crystal	space group	functional	long-wavelength index of refraction	ε_inf	n at 589 nm	long-wavelength Δn	double refraction for 589 nm light	E_onset (direct absorption, α = 1/μm) [eV]
Cu2F5	P-1, #2	r2SCAN shifted to the HSE06 gap	3.27	10.7	2.14	1.741	0.485	0.61